According to diffusion Monte Carlo on cohesion (with LDA's fixed nodes), tetraphosphorus triselenide (R3) has an E$_{coh}$ (DMC) of 3.02 eV atom⁻¹.
At the diffusion Monte Carlo on cohesion (with LDA's fixed nodes) level, AsBe$_{2}$CaP (P2/m) shows an E$_{coh}$ (DMC) of 3.69 eV atom⁻¹.
At the diffusion Monte Carlo on cohesion (with LDA's fixed nodes) level, O$_{8}$P$_{3}$Rb (P-3) shows an E$_{coh}$ (DMC) of 5.03 eV atom⁻¹.
According to diffusion Monte Carlo on cohesion (with LDA's fixed nodes), vacancy-ordered double perovskite rubidium hexabromotellurate (Fm-3m) has an E$_{coh}$ (DMC) of 2.50 eV atom⁻¹.
According to diffusion Monte Carlo on cohesion (with LDA's fixed nodes), AlKP$_{2}$Rb$_{2}$ (Ibam) has an E$_{coh}$ (DMC) of 2.75 eV atom⁻¹.
According to diffusion Monte Carlo on cohesion (with LDA's fixed nodes), Cs2ZrI6 (Fm-3m) has an E$_{coh}$ (DMC) of 3.26 eV atom⁻¹.
At the diffusion Monte Carlo on cohesion (with LDA's fixed nodes) level, magnesium selenite (Pnma) shows an E$_{coh}$ (DMC) of 4.16 eV atom⁻¹.
At the diffusion Monte Carlo on cohesion (with LDA's fixed nodes) level, Ba$_{4}$O$_{14}$Zr$_{5}$ (Cmmm) shows an E$_{coh}$ (DMC) of 6.89 eV atom⁻¹.
At the diffusion Monte Carlo on cohesion (with LDA's fixed nodes) level, NO$_{2}$YZr (Pnma) shows an E$_{coh}$ (DMC) of 7.22 eV atom⁻¹.
At the diffusion Monte Carlo on cohesion (with LDA's fixed nodes) level, Br$_{6}$LaNa$_{3}$ (R3) shows an E$_{coh}$ (DMC) of 3.63 eV atom⁻¹.
At the diffusion Monte Carlo on cohesion (with LDA's fixed nodes) level, diiodine hexaoxide (C2/m) shows an E$_{coh}$ (DMC) of 2.28 eV atom⁻¹.
According to diffusion Monte Carlo on cohesion (with LDA's fixed nodes), cubic dicalcium silicide has an E$_{coh}$ (DMC) of 3.26 eV atom⁻¹.
According to diffusion Monte Carlo on cohesion (with LDA's fixed nodes), BZO (Imma) has an E$_{coh}$ (DMC) of 6.90 eV atom⁻¹.